{"compound": "alpha-iron (Fe)", "experiment": "heat capacity 25.1 J/(mol K) (α, bcc, 298 K)", "method": "r2SCAN, quasi-harmonic to first order, at constant pressure, with the electrons' part, if any", "r2SCAN-calculated heat capacity Cp at 300 K [J/(mol K)]": 23.8}
{"compound": "L12 Cu3Zn", "method": "r2SCAN, quasi-harmonic to first order, at constant pressure, with the electrons' part, if any", "r2SCAN-calculated heat capacity Cp at 300 K [J/(mol K)]": 98.4}
{"compound": "lanthanum niobate (LaNbO4)", "space_group": "P2_1/c, No. 14", "method": "r2SCAN, quasi-harmonic to first order, at constant pressure, with the electrons' part, if any", "r2SCAN-calculated heat capacity Cp at 300 K [J/(mol K)]": 118.8}
{"compound": "Cu4TiTe4", "space_group": "I-42m, No. 121", "method": "r2SCAN, quasi-harmonic to first order, at constant pressure, with the electrons' part, if any", "r2SCAN-calculated heat capacity Cp at 300 K [J/(mol K)]": 218.7}